First-principles data

compound & space group & case & functional & remark & result \\
\hline
MoCu4Al3 & P4/mmm & on the lattice of MoRu4Al3 & DFT-PBEsol & - & electronic density of states near the Fermi level (within about 0.2 eV) 0.644 states/eV per atom; DOS spin polarization near E$_{F}$ 20.79 %; highest spin moment of any atom 0.376 μB \\
PtRbCsH$_{4}$ & I$\bar{4}$m2, #119 & +2% uniaxial strain along [100] & DFT-HSE06 & - & cell parameter along the c axis 8.411 Å; density 4.242 g/cm3; average nearest-neighbor distance ⟨d$_{NN}$⟩ 2.059 Å; shortest bond length from Cs to its first coordination sphere 3.090 Å; longest Cs–neighbour distance in the first coordination sphere 3.103 Å; avg. transverse strain ε$_{T}$ -0.639 % \\
ZnBa$_{2}$O$_{3}$ & C2/c, #15 & - & DFT-r2SCAN & without LO-TO splitting & highest optical phonon frequency at Γ 607 cm⁻¹ \\
Sn$_{4}$Ga$_{2}$Mn$_{6}$Th & P6/mmm, #191 & - & DFT-r2SCAN & - & volume per atom 19 Å^3/atom \\
NbNi5 & F-43m & - & DFT (LDA) & - & E$_{form}$ -0.2 eV/atom \\
SnMgAg$_{2}$Te$_{4}$ & I$\bar{4}$2m, #121 & CB electrons & r2SCAN + spin-orbit coupling & The undoped crystal's own electrons and holes change the coefficient by 10 μV/K or more up to 10¹⁸ per cm³ at 600 K and up to 10¹⁹ at 900 K, and the second set's often at heavier doping and lower temperature too. Those values hang on the gap, and on giving electrons and holes the same relaxation time. r2SCAN usually makes a gap too narrow. HSE06 gives these bands a gap of 0.64 eV & 600 K Seebeck coefficient when doped to 1e+18 carriers per cubic centimeter -235 μV K⁻¹; 600 K Seebeck coefficient when doped to 1e+19 carriers per cubic centimeter -230 μV K⁻¹; 600 K Seebeck coefficient when doped to 1e+20 carriers per cubic centimeter -137 μV K⁻¹; 600 K Seebeck coefficient when doped to 1e+21 carriers per cubic centimeter -58 μV K⁻¹ \\
Ba2Pt3O8 & C2/m & - & DFT-r2SCAN & - & elastic stiffness constant C$_{44}$ 38.0 GPa; elastic stiffness constant C$_{55}$ 44.9 GPa; elastic stiffness constant C$_{66}$ 13.7 GPa; elastic stiffness constant C$_{15}$ -1.9 GPa; elastic stiffness constant C$_{25}$ -4.5 GPa; elastic stiffness constant C$_{35}$ -6.2 GPa \\
I-4 ZnAl2Te4(100) on F-43m GaP(100) & - & - & r2SCAN+rVV10 with HSE06 band edges & - & valence band offset of ZnAl$_{2}$Te$_{4}$ with respect to GaP 0.03 eV; conduction band offset of ZnAl$_{2}$Te$_{4}$ with respect to GaP 0.01 eV \\
murdochite-type Ni6MnO8 & Fm-3m & start: r²SCAN & spin-polarised G0W0@r2SCAN (with PBEsol+U's spin-orbit coupling added) & - & G0W0 quasiparticle band gap including spin-orbit coupling (r2SCAN starting point) 2.83 eV; exchange splitting of the conduction band edge from G0W0 on top of r2SCAN including spin-orbit coupling 0.43 eV; energy of the lowest unoccupied d level above the conduction band minimum (G0W0 on r2SCAN, with SOC) 0.00 eV \\
Sc$_{6}$PtS$_{4}$ & Cmcm, #63 & - & DFT-r2SCAN & - & rigidity modulus 57 GPa; E-modulus 143 GPa \\
Al$_{2}$GaCo$_{5}$B$_{2}$ & P4/mbm, #127 & - & DFT-r2SCAN & - & ρλ along the worst axis 68.4 ×10⁻¹⁶ Ω m² \\
Al$_{8}$FeSc$_{2}$ & P4/mmm, #123 & - & DFT-r2SCAN & - & elastic stiffness constant C$_{11}$ 200 GPa; elastic stiffness constant C$_{12}$ 34.6 GPa; elastic stiffness constant C$_{13}$ 51.3 GPa; elastic stiffness constant C$_{33}$ 191 GPa; elastic stiffness constant C$_{44}$ 82.7 GPa; elastic stiffness constant C$_{66}$ 72.9 GPa \\
pyrite-type FeSe$_{2}$ & - & - & DFT-r2SCAN & - & √⟨u²⟩ per Cartesian component for Fe at 0 K 0.036 Å; √⟨u²⟩ per Cartesian component for Se at 0 K 0.034 Å \\
NiY$_{2}$S & Cmcm, #63 & - & DFT-r2SCAN & - & magnitude of C$_{Q}$(S) 0.922 MHz; maximum sulfur nuclear quadrupole resonance (NQR) frequency 0.483 MHz \\
Zn$_{11}$CuNb & C2/m, #12 & - & DFT-r2SCAN & - & magnitude of C$_{Q}$(Cu) 7.45 MHz; maximum copper nuclear quadrupole resonance (NQR) frequency 4.02 MHz \\
monoclinic ZrO$_{2}$ & - & F interstitial defect & PBE0 & the host may rearrange around F_i(0); F_i can rearrange into a lower defect & (0/-1) thermodynamic transition level above the valence band edge 1.68 eV \\